L21 MgNi$_{2}$Sb was studied in DFT (r2SCAN), where its bulk modulus K equals 128 GPa. Within DFT (r2SCAN), CuO (space group P42/mmc) is found to have a bulk modulus K of 163 GPa. Within r2SCAN+U, Ba$_{5}$Cr$_{3}$O$_{12}$F (space group P6$_{3}$) is found to have a bulk modulus K of 64 GPa. Within DFT (r2SCAN), SrAg2S2 (space group P-3m1) is found to have a bulk modulus K of 61 GPa.